Simulation summary

At the PBEsol+DMFT level, AgCo₂S₄ (Fd3̄m, cubic) shows a Sommerfeld parameter γ of 11.711 mJ/(mol K²).
At the PBEsol+DMFT level, Ga₂Ru₂Sr (I4/mmm, tetragonal) shows a Sommerfeld parameter γ of 20.815 mJ/(mol K²).
At the PBEsol+DMFT level, NiPtS₄ (P2/m, monoclinic) shows a Sommerfeld parameter γ of 5.214 mJ/(mol K²).
According to PBEsol+DMFT, TiCuAl2 (P4/mmm) has a Sommerfeld parameter γ of 4.820 mJ/(mol K²).
According to PBEsol+DMFT, CsCl-type CoSi (Pm-3m) (-1.5% biaxial strain in the (001) plane) has a Sommerfeld parameter γ of 7.080 mJ/(mol K²). Experiment gives unstrained CoSi (P213) a Sommerfeld coefficient of 1.3 mJ/(mol K²).
According to PBEsol+DMFT, Zr2Pd3Si (R-3m) has a Sommerfeld parameter γ of 24.474 mJ/(mol K²).
According to PBEsol+DMFT, CrCl₆ (P3̄1m, trigonal) has a Sommerfeld parameter γ of 21.112 mJ/(mol K²).
At the PBEsol+DMFT level, GaAlRh₂Ir₂Ca₄ (C2, monoclinic) shows a Sommerfeld parameter γ of 8.87 mJ/(mol K²).
At the PBEsol+DMFT level, NiCaO₃ (Pm3̄m, cubic) shows a Sommerfeld parameter γ of 1.620 mJ/(mol K²).
At the PBEsol+DMFT level, Li₂Ni₃Cu₃ (R3̄m, rhombohedral) (2 + 2 superlattice) shows a Sommerfeld parameter γ of 38.488 mJ/(mol K²).
At the PBEsol+DMFT level, Co₆TiTa (Pmm2, orthorhombic) (+1% biaxial strain in the (001) plane) shows a Sommerfeld parameter γ of 39.760 mJ/(mol K²).
At the PBEsol+DMFT level, Pb₃Ni₂IrLa₃ (P6̄2m, hexagonal) (-1.5% biaxial strain in the (0001) plane) shows a Sommerfeld parameter γ of 12.168 mJ/(mol K²).
At the PBEsol+DMFT level, CoNiSi (P4/nmm, tetragonal) (on the lattice of RuCoSi) shows a Sommerfeld parameter γ of 12.669 mJ/(mol K²).
At the PBEsol+DMFT level, gamma-MnS (at 6 GPa) (remark: not the ground state) shows a Sommerfeld parameter γ of 6.194 mJ/(mol K²).
According to PBEsol+DMFT, Zr₂Nb₃Sc (P6̄2m, hexagonal) has a Sommerfeld parameter γ of 20.760 mJ/(mol K²).
At the PBEsol+DMFT level, TaMoNiAl (F-43m) shows a Sommerfeld parameter γ of 3.400 mJ/(mol K²).